First-principles data

r2SCAN+rVV10 gives Al(100)/CuBS2(110) a shortest distance across of 2.23 Å and an interface dipole of -0.272 eV. r2SCAN+rVV10 gives InGaO3(10-12)/SiC2N4(100) a shortest distance across of 1.62 Å. r2SCAN+rVV10 predicts that LaCd(110)/P(010) has a shortest distance across of 2.87 Å and an interface dipole of -1.20 eV. r2SCAN+rVV10 predicts that CoGa(110)/AgAuF4(110) has a shortest distance across of 1.92 Å and an interface dipole of -1.00 eV. r2SCAN+rVV10 gives Cmcm ZrGe2(001) on Cmce LaOS(110) a shortest distance across of 1.88 Å and an interface dipole of 0.654 eV. r2SCAN+rVV10 gives Ba2Nb5O9(001)/SnO2(110) a shortest distance across of 2.55 Å and an interface dipole of -3.66 eV. r2SCAN+rVV10 predicts that hexagonal Co(0001)/hexagonal GaN(0001)A has a shortest distance across of 1.79 Å and an interface dipole of -0.55 eV. r2SCAN+rVV10 predicts that IrGe(001)/t-HfO2(001) has a shortest distance across of 1.88 Å and an interface dipole of 0.0611 eV. r2SCAN+rVV10 predicts that P63/mmc Mg(10-10) on F-43m BN(110) has a shortest distance across of 2.11 Å and an interface dipole of -0.907 eV. r2SCAN+rVV10 predicts that SrRuO3(101)/zinc-blende BN(100) has a shortest distance across of 1.36 Å and an interface dipole of -0.01 eV. r2SCAN+rVV10 predicts that Bi2MgO6(100)/Bi12GeO20(100) has a shortest distance across of 2.05 Å. r2SCAN+rVV10 predicts that Cu2CdGeSe4(001)/BiS2(10-1) has a shortest distance across of 2.20 Å. r2SCAN+rVV10 gives Cu(111)/SnSe(010) (Cmcm) a shortest distance across of 2.66 Å and an interface dipole of 0.82 eV. r2SCAN+rVV10 predicts that SiO2(100) (P4_12_12)/Sr2ZnN2(110) has a shortest distance across of 1.68 Å. r2SCAN+rVV10 predicts that Ru7B3(0001)/SrIn2P2(0001) has a shortest distance across of 2.34 Å and an interface dipole of 0.41 eV. r2SCAN+rVV10 gives Fm-3m Ag(111) on R-3m MgAl2Se4(0001) a shortest distance across of 3.07 Å and an interface dipole of 0.777 eV. r2SCAN+rVV10 gives CuAl(001)/Bi2Te3(0001) a shortest distance across of 2.51 Å. r2SCAN+rVV10 predicts that P-3m1 Ti2O(10-10) on F-43m BP(110) has a shortest distance across of 2.12 Å and an interface dipole of -1.38 eV. r2SCAN+rVV10 predicts that Ca4As2O(001)/Si(111) has a shortest distance across of 2.52 Å. r2SCAN+rVV10 predicts that HoTl(110)/BiF3(010) has a shortest distance across of 2.12 Å and an interface dipole of -0.32 eV. r2SCAN+rVV10 predicts that LaS(100)/As2S3(010) has a shortest distance across of 2.76 Å and an interface dipole of -3.08 eV. r2SCAN+rVV10 predicts that TiSi2(010) (Cmcm)/InP(110) has a shortest distance across of 2.40 Å and an interface dipole of -0.66 eV. r2SCAN+rVV10 predicts that P-43m Cu3TaTe4(100) on P4/nmm LaSF(001) has a shortest distance across of 2.38 Å. r2SCAN+rVV10 predicts that P4/nmm CuMnAs(110) on P63/mmc Ti2GaC(0001) has a shortest distance across of 2.56 Å.